compound	space group	theory	result
monoclinic PdCuRbSe₅	P2₁/m, No. 11	DFT (r2SCAN)	unit cell volume (16 atoms) 414.9 Å³
orthorhombic Ir₂BiO₇	Pca2₁, No. 29	r2SCAN+rVV10	unit cell volume (Z = 4) 462.0 Å³
rhombohedral Ge₂SSe	R3̄m, No. 166	DFT-PBEsol	unit cell volume (hexagonal axes) 242.1 Å³; number of formula units Z 3; volume per atom 20.18 Å³
orthorhombic ordered Sn₀.₅Ge₀.₅N	Ima2, No. 46	PW91	unit cell volume (16 atoms) 235.3 Å³
tetragonal PtIr₂OsNi₂	P4/mmm, No. 123	DFT (r2SCAN)	unit cell volume (6 atoms) 79.50 Å³; volume per atom 13.25 Å³
tetragonal CdHgGeTe₄	I4̄, No. 82	r2SCAN+rVV10	unit cell volume 457.2 Å³; number of atoms in the cell 14
monoclinic GeSi₅	C2/m, No. 12	DFT-PBEsol	unit cell volume (24 atoms) 490.9 Å³
tetragonal SnPtRh₂	P4/mmm, No. 123	N12	unit cell volume 61.44 Å³; number of formula units Z 1; volume per atom 15.36 Å³
BaSr5Ni2O8	C2	SOGGA	unit cell volume 496.3 Å³; number of formula units Z 2; volume per atom 15.51 Å³
Rb2NaDyF6	Fm-3m	DFT (r2SCAN)	unit cell volume 688.0 Å³; number of formula units Z 4
monoclinic Ca₄Se₂BrCl₃	Cm, No. 8	PET-OMAD-S+D3(BJ) (machine-learned potential)	unit cell volume 510.2 Å³; number of formula units Z 2
orthorhombic Ga₂Cu₃Ni₃	Pmmm, No. 47	PET-OMat-S (machine-learned potential)	unit cell volume (Z = 1) 95.11 Å³
trigonal BaAgTlCl₆	P312, No. 149	r2SCAN+rVV10	unit cell volume (Z = 1) 267.0 Å³; volume per atom 29.67 Å³
cubic zirconium monoarsenide	Fm3̄m, No. 225	PET-OMat-S (machine-learned potential)	unit cell volume (Z = 4) 163.7 Å³; volume per atom 20.46 Å³
orthorhombic NaRb₂P	Cmcm, No. 63	hybrid DFT (HSE06)	unit cell volume 578.1 Å³; number of formula units Z 4
orthorhombic NiMg₂O₃	Immm, No. 71	PBE0-1/3	unit cell volume 109.3 Å³; number of formula units Z 2
LaHgS2	Pmma	r2SCAN+SOC	unit cell volume 202.6 Å³; number of formula units Z 2; volume per atom 25.32 Å³
cubic Zn₃Rh₄Lu	Im3̄m, No. 229	DFT (r2SCAN)	unit cell volume 232.0 Å³; number of formula units Z 2
KGeO6I	P312	PBEsol0	unit cell volume 129.2 Å³; number of formula units Z 1; volume per atom 14.35 Å³
CsAuCuCl3	Ama2	DFT-PBE	unit cell volume 767.3 Å³; number of atoms in the cell 24
triclinic ZnSnGePBi	P1, No. 1	DFT-PBEsol	unit cell volume 121.5 Å³; number of formula units Z 1
hexagonal Ga₄YLi	P6̄m2, No. 187	DFT (r2SCAN)	unit cell volume (6 atoms) 110.5 Å³
monoclinic Ga₂Na₂S₂TeSe	Pm, No. 6	PET-MAD-S 1.6 (machine-learned potential)	unit cell volume 220.8 Å³; number of atoms in the cell 8; volume per atom 27.60 Å³
rhombohedral silver tantalate	R3̄c, No. 167	DFT-PBEsol	unit cell volume (hexagonal axes, Z = 6) 359.1 Å³